{"compound": "Al2AsSb", "space_group": "I-42d, tetragonal", "method": "r2SCAN+rVV10 shifted to the HSE06 gap", "calculated energy difference ΔE (absorption onset minus band gap) [eV]": 0.81, "optical absorption edge at 10 μm⁻¹ (direct transitions only) [eV]": 3.07, "α_dir(589 nm) [per μm]": 0.00, "ideal PCE at 0.5 μm absorber thickness (direct transitions only) [%]": 6.5}
{"compound": "Fe3Ir5", "space_group": "Cmmm, orthorhombic", "system": "(221) facet", "method": "r2SCAN", "remark": "on (221), C next to Ir, O to Fe and Ir", "r2SCAN E_act for CO2_ads dissociation [eV]": 0.13, "E_ads(dissociated CO2, adjacent fragments, r2SCAN) [eV]": -1.86}
{"compound": "LiNbO3", "space_group": "R3m, rhombohedral", "method": "r2SCAN", "CBM effective mass [m₀]": 1.20}
{"compound": "F2O6P2Ti", "space_group": "P-3m1, trigonal", "system": "(0001) plane strained biaxially by +0.75%", "method": "SevenNet-l3i5+D3(BJ) (machine-learned potential)", "lowest zone-center optical phonon frequency (negative if imaginary) [cm⁻¹]": 30.18}